Calculated properties

HfTi₂Ga₂ [P4/mbm, #127] by r²SCAN => electrons per atom (filled shells, Ga 4p) 2.5, band centre from the Fermi level (filled shells, Ga 4p) -2.64 eV
RhAuBi₆ [R-3, #148] by r²SCAN+rVV10 => electrons per atom (filled shells, Bi 6p) 3.1, band centre from the Fermi level (filled shells, Bi 6p) -2.83 eV
W₃IrB₃ [Cmcm, #63] by r²SCAN => electrons per atom (filled shells, W 5d) 4.9, band centre from the Fermi level (filled shells, W 5d) -3.92 eV, electrons per atom (filled shells, Ir 5d) 7.8, band centre from the Fermi level (filled shells, Ir 5d) -4.41 eV, electrons per atom (filled shells, B 2p) 2.6, band centre from the Fermi level (filled shells, B 2p) -5.80 eV
Au4GaBi [C2/m] by r²SCAN => electrons per atom (filled shells, Au 5d) 9.7, band centre from the Fermi level (filled shells, Au 5d) -4.58 eV, electrons per atom (filled shells, Ga 4s) 1.3, band centre from the Fermi level (filled shells, Ga 4s) -7.21 eV, electrons per atom (filled shells, Ga 4p) 2.4, band centre from the Fermi level (filled shells, Ga 4p) -4.31 eV
Lu₃Ga₅ [Pnma, #62] by r²SCAN => electrons per atom (filled shells, Ga 4p) 2.1, band centre from the Fermi level (filled shells, Ga 4p) -2.99 eV
SrRh₂P₄ [I4/mmm, #139] by r²SCAN => electrons per atom (filled shells, Rh 4d) 8.3, band centre from the Fermi level (filled shells, Rh 4d) -3.51 eV, electrons per atom (filled shells, P 3p) 3.5, band centre from the Fermi level (filled shells, P 3p) -5.00 eV
MgIr4Zn2Ge [P4/mmm] by r²SCAN => electrons per atom (filled shells, Ir 5d) 8.4, band centre from the Fermi level (filled shells, Ir 5d) -2.66 eV, electrons per atom (filled shells, Zn 3d) 10, band centre from the Fermi level (filled shells, Zn 3d) -7.08 eV, electrons per atom (filled shells, Ge 4s) 1.4, band centre from the Fermi level (filled shells, Ge 4s) -10.15 eV
Bi₃AmS₆ [P2₁/m, #11] by r²SCAN+rVV10 => electrons per atom (filled shells, S 3p) 4.6, band centre from the Fermi level (filled shells, S 3p) -2.51 eV
C18H18N4NiO6 [P-1] by r²SCAN+rVV10 => electrons per atom (filled shells, N 2p) 3.7, band centre from the valence band top (filled shells, N 2p) -5.90 eV, electrons per atom (filled shells, H 1s) 0.6, band centre from the valence band top (filled shells, H 1s) -6.90 eV, electrons per atom (filled shells, Ni 3d) 8.3, band centre from the valence band top (filled shells, Ni 3d) -1.44 eV
Y₃Zn₉In₂ [Immm, #71] by r²SCAN => electrons per atom (filled shells, Y 4d) 2.6, band centre from the Fermi level (filled shells, Y 4d) -1.99 eV, electrons per atom (filled shells, Zn 3d) 10, band centre from the Fermi level (filled shells, Zn 3d) -7.45 eV, electrons per atom (filled shells, In 5s) 1.4, band centre from the Fermi level (filled shells, In 5s) -6.11 eV
C35H24Cu2N2O14 [P-1] by r²SCAN+rVV10 => electrons per atom (filled shells, C 2p) 2.6, band centre from the valence band top (filled shells, C 2p) -5.54 eV, electrons per atom (filled shells, O 2p) 4.6, band centre from the valence band top (filled shells, O 2p) -5.34 eV
Cs₅As₂Br₂ [Cmce, #64] by r²SCAN+rVV10 => electrons per atom (filled shells, Cs 5p) 6.0, band centre from the valence band top (filled shells, Cs 5p) -9.94 eV, electrons per atom (filled shells, As 4s) 1.8, band centre from the valence band top (filled shells, As 4s) -9.81 eV, electrons per atom (filled shells, As 4p) 4.2, band centre from the valence band top (filled shells, As 4p) -1.61 eV
Ti₃Ni₂Pd₂As₄ [Pm, #6] by r²SCAN => electrons per atom (filled shells, As 4s) 1.6, band centre from the Fermi level (filled shells, As 4s) -12.25 eV, electrons per atom (filled shells, As 4p) 3.8, band centre from the Fermi level (filled shells, As 4p) -4.37 eV
Ba4SbP [P4/mmm] by r²SCAN+rVV10 => electrons per atom (filled shells, Ba 5p) 6.0, band centre from the Fermi level (filled shells, Ba 5p) -14.62 eV, electrons per atom (filled shells, Sb 5s) 1.8, band centre from the Fermi level (filled shells, Sb 5s) -9.02 eV, electrons per atom (filled shells, Sb 5p) 4.9, band centre from the Fermi level (filled shells, Sb 5p) -2.27 eV
NpSb₃S₆ [P2₁/m, #11] by r²SCAN+rVV10 => electrons per atom (filled shells, S 3p) 4.6, band centre from the valence band top (filled shells, S 3p) -3.49 eV
Y₃Co₈Sn₄ [P6₃mc, #186] by r²SCAN => electrons per atom (filled shells, Sn 5p) 3.2, band centre from the Fermi level (filled shells, Sn 5p) -3.28 eV
Y4Rh4Ge3 [C2/c] by r²SCAN => electrons per atom (filled shells, Y 4d) 2.0, band centre from the Fermi level (filled shells, Y 4d) -2.55 eV, electrons per atom (filled shells, Rh 4d) 8.4, band centre from the Fermi level (filled shells, Rh 4d) -2.65 eV, electrons per atom (filled shells, Ge 4s) 1.3, band centre from the Fermi level (filled shells, Ge 4s) -9.32 eV
Ba4Ga2O7 [P21/c] by r²SCAN => electrons per atom (filled shells, O 2p) 5.2, band centre from the valence band top (filled shells, O 2p) -1.19 eV
zinc orthoarsenate (Zn₃(AsO₄)₂) [C2/c, #15] by r²SCAN => electrons per atom (filled shells, Zn 3d) 9.9, band centre from the valence band top (filled shells, Zn 3d) -3.94 eV, electrons per atom (filled shells, As 4s) 0.5, band centre from the valence band top (filled shells, As 4s) -8.70 eV, electrons per atom (filled shells, As 4p) 1.2, band centre from the valence band top (filled shells, As 4p) -4.71 eV
Fr₂Se₂ [Immm, #71] by r²SCAN+rVV10 => electrons per atom (filled shells, Se 4p) 4.8, band centre from the valence band top (filled shells, Se 4p) -1.85 eV
nickel thiophosphate (NiPS₃) [C2/m, #12] by r²SCAN+rVV10 => electrons per atom (filled shells, Ni 3d) 8.5, band centre from the valence band top (filled shells, Ni 3d) -2.18 eV, electrons per atom (filled shells, P 3p) 2.9, electrons per atom (filled shells, S 3p) 4.6, band centre from the valence band top (filled shells, S 3p) -3.17 eV
RbNpS₃ [Pm-3m, #221] by r²SCAN+rVV10 => electrons per atom (filled shells, Rb 4p) 6.0, band centre from the Fermi level (filled shells, Rb 4p) -10.33 eV, electrons per atom (filled shells, Np 6d) 2.6, electrons per atom (filled shells, Np 5f) 3.9, band centre from the Fermi level (filled shells, Np 5f) -1.50 eV, electrons per atom (filled shells, S 3p) 4.4
YMg₂Cu₃ [P6₃/mmc, #194] by r²SCAN => electrons per atom (filled shells, Y 4d) 2.5, band centre from the Fermi level (filled shells, Y 4d) -2.00 eV, electrons per atom (filled shells, Cu 3d) 9.8, band centre from the Fermi level (filled shells, Cu 3d) -3.13 eV
TiCoGa [R3m] by r²SCAN => electrons per atom (filled shells, Ti 3d) 2.9, band centre from the Fermi level (filled shells, Ti 3d) -1.99 eV, electrons per atom (filled shells, Co 3d) 7.9, band centre from the Fermi level (filled shells, Co 3d) -2.19 eV, electrons per atom (filled shells, Ga 4s) 1.2, band centre from the Fermi level (filled shells, Ga 4s) -7.02 eV
Fr₂CrH₄F₁₀ [P2₁/c, #14] by r²SCAN+U => electrons per atom (filled shells, Cr 3d) 3.7, band centre from the valence band top (filled shells, Cr 3d) -3.18 eV, electrons per atom (filled shells, H 1s) 0.3, band centre from the valence band top (filled shells, H 1s) -6.38 eV, electrons per atom (filled shells, F 2p) 5.6, band centre from the valence band top (filled shells, F 2p) -2.91 eV
TaRhPd₆ [I4/mmm, #139] by r²SCAN => electrons per atom (filled shells, Ta 5d) 3.6, band centre from the Fermi level (filled shells, Ta 5d) -3.56 eV, electrons per atom (filled shells, Rh 4d) 8.3, band centre from the Fermi level (filled shells, Rh 4d) -2.87 eV, electrons per atom (filled shells, Pd 4d) 9.3, band centre from the Fermi level (filled shells, Pd 4d) -2.93 eV
NdB₂C₂ [P4/mbm, #127] by r²SCAN => electrons per atom (filled shells, Nd 5d) 1.8, band centre from the Fermi level (filled shells, Nd 5d) -4.12 eV, electrons per atom (filled shells, B 2p) 2.2, electrons per atom (filled shells, C 2p) 3.4, band centre from the Fermi level (filled shells, C 2p) -5.20 eV
Na₄Sc₃AlS₈ [R-3m, #166] by r²SCAN => electrons per atom (filled shells, Sc 3d) 1.6, electrons per atom (filled shells, Al 3p) 1.7, electrons per atom (filled shells, S 3p) 5.0, band centre from the valence band top (filled shells, S 3p) -2.01 eV
BaAg₈In₄ [I4/mmm, #139] by r²SCAN => electrons per atom (filled shells, Ba 5p) 6.0, band centre from the Fermi level (filled shells, Ba 5p) -13.63 eV, electrons per atom (filled shells, Ag 4d) 9.8, band centre from the Fermi level (filled shells, Ag 4d) -4.93 eV, electrons per atom (filled shells, In 5s) 1.2, band centre from the Fermi level (filled shells, In 5s) -6.08 eV
CeMg5Ru2 [P42/ncm] by r²SCAN => electrons per atom (filled shells, Ce 5d) 2.9, band centre from the Fermi level (filled shells, Ce 5d) -2.68 eV, electrons per atom (filled shells, Ce 4f) 1.2, band centre from the Fermi level (filled shells, Ce 4f) -1.67 eV, electrons per atom (filled shells, Ru 4d) 7.8, band centre from the Fermi level (filled shells, Ru 4d) -2.30 eV
La₂MgNi₄As₃ [P-4m2, #115] by r²SCAN => electrons per atom (filled shells, As 4s) 1.5, band centre from the Fermi level (filled shells, As 4s) -11.71 eV, electrons per atom (filled shells, As 4p) 3.9, band centre from the Fermi level (filled shells, As 4p) -4.04 eV
MgPd₆Ga₅ [Cmmm, #65] by r²SCAN => electrons per atom (filled shells, Pd 4d) 9.4, band centre from the Fermi level (filled shells, Pd 4d) -3.67 eV, electrons per atom (filled shells, Ga 4s) 1.1, band centre from the Fermi level (filled shells, Ga 4s) -7.61 eV, electrons per atom (filled shells, Ga 4p) 2.2, band centre from the Fermi level (filled shells, Ga 4p) -4.09 eV